Simulation summary

Crystal	Symmetry	Theory	Crystallographic density Dx [g/cm3]	Decomposition energy (negative if stable) [meV/atom]	Cohesion energy [eV/atom]
K2Ga4O7	P-31m	r2SCAN+rVV10	5.09	-20	4.74